r2SCAN+U gives HfTl<sub>2</sub>F<sub>6</sub> in Fm-3m a volume of the unit cell (Z = 4) of 668.5 Å³ and a volume per atom of 18.57 Å³. DFT-PBEsol gives Al<sub>5</sub>AsSe<sub>4</sub> in Immm a unit cell volume of 384.6 Å³, a number of atoms in the cell of 20 and a volume per atom of 19.23 Å³. DFT-HSE06 gives TiCu<sub>4</sub>Te<sub>4</sub> in I-42m a conventional cell volume of 434.6 Å³ and a number of atoms in the cell of 18. DFT-r2SCAN predicts that CuMgBeAlS4 in I-4 has a unit cell volume (Z = 2) of 292.2 Å³.